DFT results

With DFT (r2SCAN), we obtain for NaAg2EuF8 (I422) a unit cell volume of 331.7 Å³ and a number of atoms in the cell of 24.

With PBE+D3(BJ), we obtain for hexagonal TiS2 (P6_3mc) a volume of the conventional unit cell of 110.8 Å³, a number of atoms in the cell of 6 and a volume per atom of 18.46 Å³.

Calculations on monoclinic CsBaPTe4 (P2_1/m) with r2SCAN+rVV10 yield a volume of the unit cell of 557.6 Å³ and a number of formula units Z of 2.

Calculations on cubic Ni7Ag (Fm-3m) with EAM (force field) yield a unit cell volume (Z = 4) of 378.7 Å³.